DFT results

Sc-Co-Sn compound Sc<sub>4</sub>Co<sub>2</sub>Sn<sub>5</sub> (P2/m) / r2SCAN / hull distance 68 meV atom⁻¹ / crystal binding energy relative to isolated atoms 4.25 eV per atom / D(E<sub>F</sub>) 0.40 per eV per atom / bare electronic specific heat coefficient γ 10.2 mJ/(mol K²) / calculated density 6.55 g/cm3 / heat of formation with spin-orbit effects included -0.446 eV per atom
RbAuScTe<sub>3</sub> (rubidium gold scandium telluride) (P2<sub>1</sub>/m) / r²SCAN+rVV10 / hull distance 56 meV atom⁻¹ / crystal binding energy relative to isolated atoms 3.68 eV per atom / D(E<sub>F</sub>) 0.29 per eV per atom / bare electronic specific heat coefficient γ 4.14 mJ/(mol K²) / calculated density 6.14 g/cm3 / heat of formation with spin-orbit effects included -0.953 eV per atom
Cu-Pd-Ga compound Cu<sub>2</sub>PdGa (P4/mmm) / r2SCAN / hull distance 42 meV atom⁻¹ / crystal binding energy relative to isolated atoms 3.97 eV per atom / D(E<sub>F</sub>) 0.42 per eV per atom / bare electronic specific heat coefficient γ 3.92 mJ/(mol K²) / calculated density 9.68 g/cm3
CsCl-type MgLa / r2SCAN / molar heat capacity at constant volume at 50 K 22.2 J/(mol K) / molar heat capacity at constant volume at 100 K 37.4 J/(mol K) / molar heat capacity at constant volume at 200 K 46.0 J/(mol K) / molar heat capacity at constant volume at 298 K 48.0 J/(mol K) / molar heat capacity at constant volume at 600 K 49.4 J/(mol K) / molar heat capacity at constant volume at 1000 K 49.8 J/(mol K)
K3AuI (P21/m) / r²SCAN+rVV10 / hull distance 66 meV atom⁻¹ / crystal binding energy relative to isolated atoms 2.33 eV per atom / D(E<sub>F</sub>) 0.24 per eV per atom / bare electronic specific heat coefficient γ 2.85 mJ/(mol K²) / calculated density 3.60 g/cm3 / heat of formation with spin-orbit effects included -0.711 eV per atom
KAg<sub>3</sub>Br<sub>6</sub> (potassium silver bromide) (Cmmm) / r²SCAN+rVV10 / hull distance 39 meV atom⁻¹ / crystal binding energy relative to isolated atoms 2.59 eV per atom / D(E<sub>F</sub>) 0.31 per eV per atom / bare electronic specific heat coefficient γ 7.3 mJ/(mol K²) / calculated density 4.79 g/cm3
BaLaON (Pca21) / r2SCAN / molar heat capacity at constant volume at 50 K 28.4 J/(mol K) / molar heat capacity at constant volume at 100 K 55.2 J/(mol K) / molar heat capacity at constant volume at 200 K 80.4 J/(mol K) / molar heat capacity at constant volume at 298 K 89.6 J/(mol K) / molar heat capacity at constant volume at 600 K 96.8 J/(mol K) / molar heat capacity at constant volume at 1000 K 98.8 J/(mol K)
SrCu<sub>3</sub>Rh<sub>4</sub>O<sub>12</sub> (strontium copper rhodium oxide) (Im-3) / r2SCAN / hull distance 2 meV atom⁻¹ / crystal binding energy relative to isolated atoms 4.60 eV per atom / D(E<sub>F</sub>) 0.51 per eV per atom / bare electronic specific heat coefficient γ 24.0 mJ/(mol K²) / calculated density 7.18 g/cm3
O3-VNaS<sub>2</sub> (R-3m) / r2SCAN / molar heat capacity at constant volume at 50 K 16.8 J/(mol K) / molar heat capacity at constant volume at 100 K 51.2 J/(mol K) / molar heat capacity at constant volume at 200 K 82.0 J/(mol K) / molar heat capacity at constant volume at 298 K 91.2 J/(mol K) / molar heat capacity at constant volume at 600 K 97.6 J/(mol K) / molar heat capacity at constant volume at 1000 K 98.8 J/(mol K)
SrNiO<sub>3</sub> (strontium nickel oxide) (Pnma) / PBEsol+DMFT / γ<sub>el</sub> 1.245 mJ/(mol K²)
Cr-Pd-Pt compound CrPdPt<sub>6</sub> (P4/mmm) / r2SCAN / hull distance 0.0 meV atom⁻¹ / crystal binding energy relative to isolated atoms 5.41 eV per atom / D(E<sub>F</sub>) 1.25 per eV per atom / bare electronic specific heat coefficient γ 23.60 mJ/(mol K²) / calculated density 18.42 g/cm3 / heat of formation with spin-orbit effects included -0.193 eV per atom
Ta-Pt-Zn compound TaPt<sub>4</sub>Zn<sub>3</sub> (P4/mmm) / r2SCAN / hull distance 9 meV atom⁻¹ / crystal binding energy relative to isolated atoms 5.04 eV per atom / D(E<sub>F</sub>) 0.29 per eV per atom / bare electronic specific heat coefficient γ 5.44 mJ/(mol K²) / calculated density 16.37 g/cm3 / heat of formation with spin-orbit effects included -0.629 eV per atom
(010) CoAsS surface (Pmn2<sub>1</sub>), 4.5 Å thick / PBEsol+DMFT / γ<sub>el</sub> 6.975 mJ/(mol K²)
Sc<sub>6</sub>Mn<sub>2</sub>Sb (scandium manganese antimonide) (Immm) / r2SCAN / hull distance 92 meV atom⁻¹ / crystal binding energy relative to isolated atoms 3.95 eV per atom / D(E<sub>F</sub>) 0.61 per eV per atom / bare electronic specific heat coefficient γ 12.96 mJ/(mol K²) / calculated density 4.26 g/cm3 / heat of formation with spin-orbit effects included -0.264 eV per atom
NaSrZn2F8 (I-4) / r2SCAN / hull distance 74 meV atom⁻¹ / crystal binding energy relative to isolated atoms 3.86 eV per atom / D(E<sub>F</sub>) 0.67 per eV per atom / bare electronic specific heat coefficient γ 19.1 mJ/(mol K²) / calculated density 4.01 g/cm3
K2Fe4Cm2O11 (Cmmm) / r²SCAN+U / hull distance 29 meV atom⁻¹ / D(E<sub>F</sub>) 0.15 per eV per atom / bare electronic specific heat coefficient γ 0.42 ×10⁻⁴ k_B/K per atom / calculated density 7.00 g/cm3 / total moment μ<sub>tot</sub> 0.00 μB per formula unit / heat of formation with spin-orbit effects included -2.166 eV per atom
VCrAs₂ (Pmc2₁) / PBEsol+DMFT / γ<sub>el</sub> 12.668 mJ/(mol K²)
PbMnO<sub>3</sub> (lead manganese oxide) (P2/c) / r²SCAN+U+rVV10 / hull distance 127 meV atom⁻¹ / D(E<sub>F</sub>) 0.33 per eV per atom / bare electronic specific heat coefficient γ 3.90 mJ/(mol K²) / calculated density 7.02 g/cm3 / heat of formation with spin-orbit effects included -1.504 eV per atom
Pm<sub>3</sub>Os<sub>2</sub>O<sub>10</sub> (promethium osmium oxide) (C2/m) / r2SCAN / hull distance 0.0 meV atom⁻¹ / D(E<sub>F</sub>) 0.21 per eV per atom / bare electronic specific heat coefficient γ 7.2 mJ/(mol K²) / calculated density 8.64 g/cm3 / net non-4f magnetic moment 0.00 μB per formula unit / heat of formation with spin-orbit effects included -2.482 eV per atom
Co<sub>0.64</sub>Nb<sub>0.14</sub>P<sub>0.22</sub> glass / r2SCAN (remark: a learned potential made the glass) / vibrational entropy at 300 K 3.32 k_B per atom / ZPE 41.4 meV atom⁻¹
Si<sub>0.51</sub>B<sub>0.49</sub>O<sub>1.75</sub> glass / r²SCAN+rVV10 (remark: a learned potential made the glass; the cells have voids) / vibrational entropy at 300 K 1.67 k_B per atom / ZPE 117 meV atom⁻¹
Hg<sub>2</sub>In<sub>3</sub>TiCl<sub>6</sub> (mercury indium titanium chloride) (C2/m) / r²SCAN+U+rVV10 / hull distance 75 meV atom⁻¹ / D(E<sub>F</sub>) 0.005 per eV per atom / bare electronic specific heat coefficient γ 0.14 mJ/(mol K²) / calculated density 4.82 g/cm3 / heat of formation with spin-orbit effects included -1.037 eV per atom
amorphous Al45B39Si16 oxynitride with 46% N / r²SCAN+rVV10 (remark: a learned potential made the glass) / vibrational entropy at 300 K 1.37 k_B per atom / ZPE 112 meV atom⁻¹
alpha-rhombohedral B / r2SCAN / lowest optical phonon frequency at Γ (imaginary shown as negative) 487.0 cm^-1 / mean coefficient of linear thermal expansion at T = 300 K 3.513 10⁻⁶/K / CTE perpendicular to c at 300 K 3.800 10⁻⁶/K / c-axis coefficient of thermal expansion (CTE) at 300 K 2.940 10⁻⁶/K / Grüneisen γ(300 K) 0.912 / C<sub>p</sub>(300 K) 10.83 J/(mol K) [observed: B (phase not stated): linear thermal expansion coefficient 5 10⁻⁶/K (296 K, boron fibre, density 2.4 g/cm3), linear thermal expansion coefficient 5 10⁻⁶/K (273 to 373 K), heat capacity 11.4 J/(mol K) (300 K); B (β, R-3m): linear thermal expansion coefficient 5 10⁻⁶/K (273 to 373 K); B (β, rhombohedral, R-3m): Grüneisen parameter 1 (high-temperature value, thermal expansion)]